{"formula": "SrSF6", "sg": "C2/m", "xc": "DFT-PBEsol", "⟨d⟩ from the S site to its 6 NNs [Å]": 1.850}